Calculated properties

Formula  Space group  Case  Method  Remark  Result
Cs₂ZnGeCl₆  Fm-3m, cubic  -  r2SCAN+SOC  doubtful: the cell's symmetry or starting geometry may have kept it from a lower structure  mean electron mass 0.32 m_e
AgBC₄N₄  P-43m, cubic  under biaxial strain of -0.8% in the (001) plane  PET-OMat-S (machine-learned potential)  -  volume 19 Å³/atom
TaW₃  P2/m, monoclinic  -  r2SCAN meta-GGA  -  volume 16 Å³/atom
ScMgPt₂  Cmmm, orthorhombic  -  r2SCAN meta-GGA  -  interband ε2 (0.5 eV) 59; interband ε2 (0.75 eV) 64; interband ε2 (1 eV) 30; interband ε2 (1.25 eV) 18; interband ε2 (1.5 eV) 17; interband ε2 (2 eV) 11